Calculated properties

When Sc₂MgO (P6₃/mmc) is calculated with isotropic Eliashberg theory in r2SCAN, the superconducting critical temperature Tc (isotropic Migdal–Eliashberg, r2SCAN) is 0.0 K.
When ZnTi₆N₄ (Cmcm) is calculated with isotropic Eliashberg theory in r2SCAN, the superconducting critical temperature Tc (isotropic Migdal–Eliashberg, r2SCAN) is 0.6 K.